Simulation summary

DFT (r2SCAN) run on tetragonal Ta-Al compound TaAl2 (space group P4/mmm) finished: conventional cell volume (3 atoms) = 63.41 Å³
SevenNet-l3i5 (machine-learned potential) run on hexagonal Nb3GeO6 (space group P6322) finished: conventional cell volume = 277.2 Å³, number of atoms in the cell = 20
PET-MAD-S 1.6 (machine-learned potential) run on trigonal SnSi7 (tin silicide) (space group P3m1) finished: conventional cell volume = 174.5 Å³, number of formula units Z = 1, volume per atom = 21.81 Å³
DFT (r2SCAN) run on tetragonal CaCoRhSi2 (calcium cobalt rhodium silicide) (space group I-4m2) finished: conventional cell volume = 157.4 Å³, number of formula units Z = 2
PET-OMat-S (machine-learned potential) run on tetragonal V-Au-Ag compound VAu5Ag2 (space group I4/mmm) finished: conventional cell volume (16 atoms) = 279.3 Å³
r2SCAN+rVV10 run on zinc-blende AlAs (space group F-43m) finished: conventional cell volume (Z = 4) = 181.8 Å³
r2SCANh run on tetragonal Sr2AuTaO6 (strontium gold tantalum oxide) (space group I4/m) finished: conventional cell volume = 271.6 Å³, number of formula units Z = 2
r2SCAN+SOC run on orthorhombic Sr-Au-Al compound Sr2AuAl (space group Amm2) finished: conventional cell volume = 252.2 Å³, number of formula units Z = 2